DFT results

At the r2SCAN level, Co<sub>2</sub>La<sub>2</sub>P<sub>2</sub>N in No. 12 shows a site-resolved magnetic moment (Co) of 1.14 Bohr magnetons, a site-resolved magnetic moment (P) of 0.04 Bohr magnetons and a site-resolved magnetic moment (N) of 0.16 Bohr magnetons.

At the r²SCAN+U level, SrCo<sub>6</sub>O<sub>11</sub> (strontium cobalt oxide) in No. 194 (600 K) shows an a-axis phonon thermal conductivity κ<sub>ph</sub> of 6.7 W m-1 K-1, a κ<sub>ph</sub> ∥ b of 6.7 W m-1 K-1 and a LTC along the c-axis of 4.6 W m-1 K-1.

According to r²SCAN+rVV10 shifted to the HSE06 gap, BiZnO2Cl in P21/m has a real part of the refractive index at 589 nm with the electric field 26° off the a axis of 2.07, a real part of the refractive index for E ∥ b at 589 nm of 2.11 and a n at 589 nm along the indicatrix axis 25° from the crystallographic c axis of 2.12.

At the r²SCAN+U level, Li4CoMn3O8 in C2/m shows an electron effective mass m* of 1.50 m₀.

According to MEAM (force field), the Mn-Co compound Mn<sub>7</sub>Co in No. 166 has a Hill-averaged shear modulus G<sub>H</sub> of 36.59 GPa, an aggregate Young's modulus Y (VRH) of 101.3 GPa, an elastic constant C<sub>11</sub> of 233.4 GPa, an elastic constant C<sub>12</sub> of 115.0 GPa, an elastic constant C<sub>13</sub> of 89.97 GPa and an elastic constant C<sub>33</sub> of 257.2 GPa.

According to r²SCAN+rVV10 with HSE06 band edges, I4/m Zr5Te4(110) on R3m InGaZnO4(11-20) (remark: this method failed a lab check: a barrier's change between two metals on one substrate) has an E<sub>c</sub> − E<sub>F</sub> at the interface of -0.17 eV and an E<sub>F</sub> − E<sub>v</sub> at the interface of 3.16 eV.

According to r2SCAN, the Co-Ga compound CoGa<sub>5</sub> in No. 140 has an interband part of Im ε(ω) at a photon energy of 3 eV of 36 and an interband part of Im ε(ω) at a photon energy of 5 eV of 7.6.

At the r²SCAN+rVV10 shifted to the HSE06 gap level, C<sub>28</sub>H<sub>32</sub>O<sub>4</sub>S<sub>2</sub> in No. 2 shows a theoretical absorption onset relative to the band gap of 0.07 eV and a photon energy hν at the 10 per micron onset of direct absorption of 1.90 eV.

At the r²SCAN+U shifted to the HSE06 gap level, Ac<sub>2</sub>NbVO<sub>6</sub> (actinium niobium vanadium oxide) in No. 148 shows a theoretical absorption onset relative to the band gap of 0.51 eV, a photon energy hν at the 10 per micron onset of direct absorption of 1.97 eV, a linear absorption coefficient (direct transitions, 589 nm) of 39 per μm and an ideal solar conversion efficiency of a 0.5 micron thick PV cell without phonon-assisted absorption of 13.5 %.

According to r²SCAN+rVV10, Rb<sub>2</sub>PbMgCl<sub>6</sub> (rubidium lead magnesium chloride) in No. 225 has a maximum chlorine nuclear quadrupole resonance (NQR) frequency of 7.26 MHz.

According to HISS, WGeSi in No. 22 has a theoretical E<sub>gap</sub> of 0.00 eV.

At the SCAN level, AgI3 in R-3m (at 1.5 GPa) (remark: doubtful: the gap is so narrow that the bands may be crossed or inverted) shows a theoretical direct band gap of 0.067 eV.